Formula & Space group & Theory & Ratio of absorption cross-section to particle volume for a small sphere suspended in water at wavelengths of 400 to 700 nm [μm²/μm³] & Ratio of absorption cross-section to particle volume for a small sphere suspended in water at wavelengths of 700 to 1350 nm [μm²/μm³] \\
\hline
Sc4MgCuGa2 & R-3m & DFT (r2SCAN) & 16 & 4.6 \\
Hf3Ir2Zn & P4/mmm & DFT (r2SCAN) & 17 & 5.0 \\
WRhPd & Cmcm, #63 & DFT (r2SCAN) & 8.0 & 3.6 \\
Sr2GaTiO6 & Fm-3m & DFT (r2SCAN) & 1.2 & 16 \\
Y2NiS & Cmcm, #63 & DFT (r2SCAN) & 29 & 6.7 \\
MgPtP & Pmc21 & DFT (r2SCAN) & 8.5 & 6.2 \\
Ca8Mg2Ag & C2/m, #12 & DFT (r2SCAN) & 62 & 5.4 \\
YSc2Zn2 & P4/mbm, #127 & DFT (r2SCAN) & 28 & 5.8 \\